Simulation summary

Calculations on Bi2Ag [I4/mcm] with r2SCAN+rVV10 yield a conventional cell volume (12 atoms) of 313.0 Å³. Calculations on La4CaSi3O13 [P-3] with r²SCAN yield a conventional cell volume of 577.9 Å³ and a number of atoms in the cell of 42. Calculations on AgBC4N4 [P-43m] with SevenNet-l3i5 (machine-learned potential) yield a conventional cell volume of 193.9 Å³ and a number of formula units Z of 1. Calculations on W2TaNb [Cmm2] with r²SCAN yield a conventional cell volume of 134.6 Å³ and a number of atoms in the cell of 8.